{"compound": "Zr3Pd4Bi2As2", "space_group": "I-42m", "method": "r2SCAN+SOC", "unit cell volume [Å³]": 488.7, "number of formula units Z": 2}
{"compound": "barium lanthanum palladium phosphide BaLaPd₂P₂", "space_group": "P3̄m1", "method": "GGA-PBEsol", "unit cell volume (Z = 1) [Å³]": 131.7}
{"compound": "Ir2Ni", "space_group": "P-3m1", "method": "r²SCAN", "unit cell volume [Å³]": 39.62, "number of atoms in the cell": 3}
{"compound": "bismuth scandium rhodium oxide Bi₁₅Sc₁₆RhO₄₈", "space_group": "R3", "method": "r²SCAN", "unit cell volume (hexagonal axes, Z = 3) [Å³]": 3252, "volume per atom [Å³]": 13.55}